SG4 run on NaLi₂As (R3m, no. 160) (remark: doubtful: the gap is so narrow that the bands may be inverted) finished: hole effective mass (harmonic mean over directions) = 0.182 m₀
SOGGA run on HfSn₃S₆Se₂ (P3m1, no. 156) finished: hole effective mass (harmonic mean over directions) = 0.496 m₀
DFT-PBEsol run on Cs₃Na₂Cl₃IBr (I-4m2, no. 119) finished: hole effective mass (harmonic mean over directions) = 0.929 m₀
DFT-PBEsol run on GaAsO₄ (I-4, no. 82) finished: hole effective mass (harmonic mean over directions) = 3.529 m₀, G_VRH = 14.18 GPa, Young's modulus (Voigt–Reuss–Hill average) = 35.51 GPa, C11 = 50.23 GPa, C12 = -1.90 GPa
HLE17 run on C₄H₄O₂ (P2₁, no. 4) (remark: doubtful) finished: hole effective mass (harmonic mean over directions) = 3.591 m₀
mBJ run on Rb₃SO₄F (P-43m, no. 215) (remark: doubtful) finished: hole effective mass (harmonic mean over directions) = 6.293 m₀
DFT-PBEsol run on GaAlBAs₃ (P3m1, no. 156) (remark: doubtful: the gap is so narrow that the bands may be inverted) finished: hole effective mass (harmonic mean over directions) = 0.140 m₀
DFT-PBEsol run on SrGeSb₂O₈ (C2/m, no. 12) (remark: doubtful) finished: hole effective mass (harmonic mean over directions) = 2.331 m₀
DFT (r2SCAN) run on LiAlS2 (R-3m) (remark: doubtful) finished: hole effective mass (harmonic mean over directions) = 0.801 m₀
DFT-PBEsol run on Pb₃Zn₂Te₅ (Cm, no. 8) (remark: doubtful: the gap is so narrow that the bands may be inverted) finished: hole effective mass (harmonic mean over directions) = 0.626 m₀
r2SCAN+rVV10 run on Hf₄PtS₁₀ (C2/m, no. 12) finished: hole effective mass (harmonic mean over directions) = 0.888 m₀
rev-vdW-DF2 run on Ga₄TeSe₂S (Pm, no. 6) finished: hole effective mass (harmonic mean over directions) = 0.229 m₀, G_VRH = 16.46 GPa, Young's modulus (Voigt–Reuss–Hill average) = 41.18 GPa, maximum zone-centre vibrational frequency of the computational cell = 312.5 cm⁻¹, Voigt-Reuss-Hill Poisson ratio ν_VRH = 0.251